Simulation summary

crystal; space group; system; method; remark; result; measured
LaY2GaN; P4/mmm; -; r²SCAN; -; "energy above hull 82 meV/atom; cohesive energy 4.98 eV/atom; states at Fermi level 0.39 per eV per atom; unenhanced Sommerfeld coefficient 4.55 mJ/(mol K²); density 5.79 g/cm³"; -
Co2ZnAl3; No. 123; -; PBEsol+DMFT; -; electronic heat capacity coefficient γ 14.484 mJ/(mol K²); -
Sc2TiZnN; No. 123; -; PBEsol+DMFT; -; electronic heat capacity coefficient γ 6.300 mJ/(mol K²); -
ferric oxide (Fe2O3); No. 12; element: Fe; harmonic phonons (r2SCAN+U, with PBEsol+U's Born charges); -; "ratio of the lowest phonon gap's upper edge to its lower (1 if there is no gap) by r2SCAN+U 1; zero-point energy by r2SCAN+U 67.6 meV per atom; vibrational entropy at 298 K by r2SCAN+U 94.5 J/(mol K); harmonic heat capacity at 298 K by r2SCAN+U 94.5 J/(mol K); mean frequency of Fe's vibrations by r2SCAN+U 260 cm⁻¹; mean force constant of Fe by r2SCAN+U 292 N/m"; "Fe2O3 (R-3c): heat capacity 103.9 J/(mol K) (298.15 K); Fe2O3 (haematite, R-3c): standard entropy 87.4 J/(mol K) (298.15 K)"
LaNiPt; P-6m2; -; r²SCAN; -; "energy above hull 68 meV/atom; cohesive energy 5.55 eV/atom; states at Fermi level 0.47 per eV per atom; unenhanced Sommerfeld coefficient 3.30 mJ/(mol K²); density 10.28 g/cm³; formation energy with spin-orbit coupling -0.776 eV/atom"; -
ordered LaNi2Ge0.5Si1.5; No. 115; -; r²SCAN; -; "energy above hull 28 meV/atom; cohesive energy 5.18 eV/atom; states at Fermi level 0.64 per eV per atom; unenhanced Sommerfeld coefficient 7.50 mJ/(mol K²); density 6.81 g/cm³"; -
TiWNbC3; No. 156; -; PBEsol+DMFT; -; electronic heat capacity coefficient γ 5.334 mJ/(mol K²); -
Fe3Ni3Pt2; Pmmm; -; r2SCAN, harmonic; -; "ratio of the lowest phonon gap's upper edge to its lower (1 if there is no gap) by r2SCAN 1; zero-point energy by r2SCAN 33.3 meV per atom; vibrational entropy at 298 K by r2SCAN 248.0 J/(mol K)"; -
Ruddlesden–Popper Sr3V2O7; -; under uniaxial strain of +3.6% in the [100] direction, other dimensions fixed; PBEsol+DMFT; -; electronic heat capacity coefficient γ 24.31 mJ/(mol K²); -
Cu3(TeO3)2Br2; No. 12; -; r2SCAN+rVV10; -; "vibrational entropy (50 K) 53 J/(mol K); vibrational entropy (100 K) 135 J/(mol K); vibrational entropy (200 K) 266 J/(mol K); vibrational entropy (298 K) 365 J/(mol K); vibrational entropy (600 K) 566 J/(mol K); vibrational entropy (1000 K) 725 J/(mol K)"; -
HfFePb; Pnma; -; PBEsol+DMFT; -; electronic heat capacity coefficient γ 7.179 mJ/(mol K²); -
ThAu2Hg; No. 225; -; r²SCAN; -; "energy above hull 10 meV/atom; cohesive energy 3.91 eV/atom; states at Fermi level 0.51 per eV per atom; unenhanced Sommerfeld coefficient 4.80 mJ/(mol K²); density 15.21 g/cm³; formation energy with spin-orbit coupling -0.617 eV/atom"; -
CaAg3Pd4O12; No. 204; -; r²SCAN; -; "energy above hull 42 meV/atom; cohesive energy 3.73 eV/atom; states at Fermi level 0.43 per eV per atom; unenhanced Sommerfeld coefficient 20.4 mJ/(mol K²); density 7.26 g/cm³"; -
defect chalcopyrite CdGa2Te4; I-4; -; r2SCAN+rVV10; -; "isochoric heat capacity (50 K) 81.2 J/(mol K); isochoric heat capacity (100 K) 133.0 J/(mol K); isochoric heat capacity (200 K) 161.7 J/(mol K); isochoric heat capacity (298 K) 168.7 J/(mol K); isochoric heat capacity (600 K) 172.9 J/(mol K); isochoric heat capacity (1000 K) 174.3 J/(mol K)"; -
SrRhZnIn; No. 160; -; r²SCAN; -; "energy above hull 86 meV/atom; cohesive energy 3.21 eV/atom; states at Fermi level 0.75 per eV per atom; unenhanced Sommerfeld coefficient 7.12 mJ/(mol K²); density 6.33 g/cm³"; -
Li3VO4·6H2O; R3; -; r²SCAN; -; "isochoric heat capacity (50 K) 47 J/(mol K); isochoric heat capacity (100 K) 125 J/(mol K); isochoric heat capacity (200 K) 242 J/(mol K); isochoric heat capacity (298 K) 320 J/(mol K); isochoric heat capacity (600 K) 447 J/(mol K); isochoric heat capacity (1000 K) 525 J/(mol K)"; -
Ni3Cu; Imm2; -; r²SCAN; -; "energy above hull 59 meV/atom; cohesive energy 4.40 eV/atom; states at Fermi level 0.81 per eV per atom; unenhanced Sommerfeld coefficient 7.60 mJ/(mol K²); density 9.27 g/cm³"; -
Y5CoLi4; No. 123; -; PBEsol+DMFT; -; electronic heat capacity coefficient γ 38.59 mJ/(mol K²); -
V4RhAu3; I4/mmm; -; PBEsol+DMFT; -; electronic heat capacity coefficient γ 33.264 mJ/(mol K²); -
Ba2Pd6BAs; No. 166; -; r²SCAN; -; "energy above hull 50 meV/atom; cohesive energy 4.39 eV/atom; states at Fermi level 0.46 per eV per atom; unenhanced Sommerfeld coefficient 10.9 mJ/(mol K²); density 8.49 g/cm³"; -
Sc3Mg2Cu3; Immm; -; r²SCAN; -; "energy above hull 47 meV/atom; cohesive energy 3.56 eV/atom; states at Fermi level 0.66 per eV per atom; unenhanced Sommerfeld coefficient 12.32 mJ/(mol K²); density 4.26 g/cm³"; -
Ba4Co; No. 43; -; PBEsol+DMFT; -; electronic heat capacity coefficient γ 17.035 mJ/(mol K²); -
La3TiBi5; P63/mcm; -; r2SCAN+rVV10; -; "energy above hull 0.0 meV/atom; cohesive energy 4.34 eV/atom; states at Fermi level 0.33 per eV per atom; unenhanced Sommerfeld coefficient 7.11 mJ/(mol K²); density 9.43 g/cm³; formation energy with spin-orbit coupling -0.972 eV/atom"; -
Ni2RhIr2; No. 164; -; r²SCAN; -; "energy above hull 76 meV/atom; cohesive energy 5.74 eV/atom; states at Fermi level 1.09 per eV per atom; unenhanced Sommerfeld coefficient 12.85 mJ/(mol K²); density 15.53 g/cm³; formation energy with spin-orbit coupling 0.048 eV/atom"; -
melt-quenched amorphous W0.5N0.3Si0.2; -; -; r²SCAN; a learned potential made the glass; "vibrational entropy at 300 K 2.98 k_B per atom; zero-point energy 57.3 meV/atom"; -
Y2AgZn3; No. 69; -; r²SCAN; -; "energy above hull 27 meV/atom; cohesive energy 2.98 eV/atom; states at Fermi level 0.64 per eV per atom; unenhanced Sommerfeld coefficient 9.00 mJ/(mol K²); density 6.51 g/cm³"; -
ZrNbPd12Sb2; I4/mmm; -; PBEsol+DMFT; -; electronic heat capacity coefficient γ 18.16 mJ/(mol K²); -
Sr2TmReO6; Fm-3m; -; r²SCAN; -; "energy above hull 35 meV/atom; states at Fermi level 0.33 per eV per atom; unenhanced Sommerfeld coefficient 7.7 mJ/(mol K²); density 7.55 g/cm³; net moment without 4f moments 2 μB per formula unit"; -
In6IrO12; No. 148; -; r²SCAN; -; "volume at 300 K 12.36 Å³/atom; density at 300 K 7.59 g/cm³; static bulk modulus 170 GPa; bulk modulus at 0 K 166 GPa; bulk modulus at 300 K 164 GPa; heat capacity at constant pressure at 300 K 376 J/(mol K)"; -
strontium hydroxychloride (Sr(OH)Cl); No. 186; -; r²SCAN; -; "vibrational entropy (50 K) 11.2 J/(mol K); vibrational entropy (100 K) 34.4 J/(mol K); vibrational entropy (200 K) 74.0 J/(mol K); vibrational entropy (298 K) 103.2 J/(mol K); vibrational entropy (600 K) 161.2 J/(mol K); vibrational entropy (1000 K) 206.4 J/(mol K)"; -
HgP2; No. 194; -; r2SCAN+rVV10; -; "vibrational entropy (50 K) 33.6 J/(mol K); vibrational entropy (100 K) 59.7 J/(mol K); vibrational entropy (200 K) 95.7 J/(mol K); vibrational entropy (298 K) 120.9 J/(mol K); vibrational entropy (600 K) 169.8 J/(mol K); vibrational entropy (1000 K) 207.0 J/(mol K)"; -
CaCuO2; P4/mmm; +2% uniaxial strain along [100], other dimensions held; PBEsol+DMFT; -; electronic heat capacity coefficient γ 4.136 mJ/(mol K²); -